First-principles data

When Gd$_{10}$Lu$_3$Sc$_3$O$_{24}$ (R3, rhombohedral) is calculated with r2SCAN (remark: the magnetic order is undecided), the maximum on-site magnetic moment is 6.85 μ_B, the magnetic polarization J is 0.28 T and the energy advantage of parallel spin alignment over the best alternative arrangement is -4 meV per magnetic atom. We ran r2SCAN on MnRuSi (Pnma, orthorhombic) and found that its bulk modulus is 159 GPa. When Ba$_2$AlV$_2$F$_{11}$ (P3$_2$, trigonal) is calculated with r2SCAN+U, the aluminum electric field gradient (V$_{zz}$) is 2.08 ×10²¹ V/m², the quadrupole asymmetry parameter for aluminum is 0.53, the absolute value of eQV_zz/h at the aluminum nucleus is 7.37 MHz and the highest pure quadrupole resonance frequency of aluminum is 2.11 MHz. When Y$_2$Mn$_3$FeGe$_4$ (P$\bar{4}$m2, tetragonal) is calculated with r2SCAN, the bulk modulus is 90 GPa.